First-principles data

crystal, space group, functional, mean free path of electrons at 300 K in r2SCAN [nm]
platinum telluride PtTe, "R-3m, No. 166", "phonons alone in r2SCAN, at 300 K", 9.7
Ca-Cu-Zn compound CaCuZn2, "Cmcm, No. 63", "phonons alone in r2SCAN, at 300 K", 8.8
Zr-Pt-Pb compound Zr6PtPb, "Pm-3, No. 200", "phonons alone in r2SCAN, at 300 K", 2.3